BaP2S8Ti (space group P-3); r2SCAN+SOC; spin-orbit-induced spin splitting in the valence band: 0.00 meV; valence-band linear Rashba/Dresselhaus spin-splitting coefficient: 0.00 eV Å; magnitude of the conduction-band spin splitting: 0.00 meV; k-linear conduction-band spin-splitting coefficient: 0.00 eV Å
CrB-type niobium monoboride; r2SCAN meta-GGA; lowest optical-branch frequency at the BZ center (negative for an imaginary mode): 222.6 cm-1
Cu2Ga2Sr (space group P4/nmm); r2SCAN meta-GGA; E_form: -0.31 eV/atom
In6O12W (space group R-3), +3% (0001) biaxial strain, out-of-plane dimension fixed; r2SCAN meta-GGA; lowest optical-branch frequency at the BZ center (negative for an imaginary mode): 58.09 cm-1; orientationally averaged electronic relative permittivity εr,∞: 4.974; polarization-averaged long-wavelength refractive index: 2.230; ne − no: -0.046
FeO24P6V5 (space group P1); r2SCAN+U; energy above the convex hull: 49 meV atom⁻¹; ρ: 3.42 g/cm^3
Al4Co2CuIr (space group R-3m); MACE-MPA-0 (machine-learned potential); K0: 183 GPa
O-terminated diamond(110) covered by TiN; r2SCAN meta-GGA; interface energy per unit area: -2.94 J/m²
4H-carborundum, diffusion of the B_C-V_C complex, singly positive; CCSD(T) embedded in RPA+ (remark: The region's orbitals weren't clearly set apart from the rest in both structures, so the two regions may not be alike; this method missed its lab check); hopping barrier within the (0 0 1) plane: 5.24 eV
Sr3TiRuO7 (space group I4mm); r2SCAN meta-GGA; magnetization M: 0.17 μB per atom
Sc0.5Mg0.5S (space group Fm-3m), randomly substituted solid solution; r2SCAN meta-GGA; E_form: -1.84 eV/atom
Ag2GeRb2S4 (space group C2/c); r2SCAN+rVV10; E_form: -0.80 eV/atom
Ag2SiSe3 (space group P21/c); r2SCAN+SOC (remark: The undoped crystal's own electrons and holes change the coefficient by 10 μV/K or more up to 10¹⁸ per cm³ at 900 K, and the second set's often at heavier doping and lower temperature too. Those values hang on the gap, and on giving electrons and holes the same relaxation time. r2SCAN usually makes a gap too narrow. HSE06 gives these bands a gap of 1.68 eV); thermopower S (undoped, T = 900 K): -552 μV K⁻¹
LaNiP (space group P63/mmc); r2SCAN meta-GGA; average La Bader charge: 1.55 e; average Ni Bader charge: -0.33 e; average P Bader charge: -1.23 e
CdLuAsS (space group R3m), on the lattice of CdInAsS; PET-MAD-S 1.6 (machine-learned potential); lowest optical-branch frequency at the BZ center (negative for an imaginary mode): 28.28 cm-1
NPtSr (space group P42/mmc); r2SCAN meta-GGA; unscreened Drude ħω_p: 4.71 eV; minimum unscreened plasma energy over polarizations: 1.07 eV; lowest plasmon frequency: 12.95 eV; localized surface plasmon resonance quality factor −ε1/ε2 at 633 nm: 0.06; opaque-surface solar absorptance α_sol: 48 %
CSi6Sn (space group Pm), -2.25% (100) biaxial strain, out-of-plane dimension fixed; r2SCAN meta-GGA; mean nearest-neighbor separation: 2.136 Å; smallest first-neighbour distance of tin: 2.525 Å; longest Sn bond length in the first coordination shell: 2.565 Å